Calculated properties

| formula | space group | method | remark | total magnetic moment per formula unit [μB] |
|---|---|---|---|---|
| orthorhombic BaFe₇O₉ | Pmm2, no. 25 | r²SCAN | another spin order may be lower | 3.84 |
| monoclinic KFeZrSe₃ | P2₁/m, no. 11 | r2SCAN+rVV10 | - | 0.00 |
| trigonal LaErO₃ | P3m1, no. 156 | r²SCAN | other calculations of this phase find no net moment | 3.0 |
| Li4GeO4 | Cmcm | PBE | - | 0.00 |
| tetragonal Ba₃NdZn₄ | P4/mmm, no. 123 | PBEsol | another spin order may be lower | 3.78 |
| G-phase Zr₆Co₁₆Si₇ | - | PBE | - | 0.00 |
| monoclinic Li₂HfWN₄ | Pc, no. 7 | r²SCAN | - | 0.00 |
| β-tungsten oxide (W₁₀O₂₉) | - | LDA | - | 0.00 |
| rhombohedral La₂Ir₃Si | R-3m, no. 166 | PBE | - | 0.00 |
| tetragonal ZrCo₂Sn | I4/mmm, no. 139 | PBEsol | another spin order may be lower | 2.00 |
| orthorhombic FeRuIr₆ | Cmmm, no. 65 | AM05 | not the ground state | 2.47 |
| monoclinic Sr₂FeOsO₆ | P2₁/c, no. 14 | r²SCAN | - | 0.00 |
| TlBaBr3 | R-3 | r2SCAN+rVV10 | - | 0.00 |
| monoclinic ZnSi₄P₄Br₂ | Pm, no. 6 | r2SCAN+rVV10 | - | 0.00 |
| tetragonal Sr₃Fe₂O₄I₂ | I4/mmm, no. 139 | r2SCAN+rVV10 | another spin order may be lower | 7.70 |
| Mn(NO3)2 | Pa-3 | r2SCAN+U | - | 0.00 |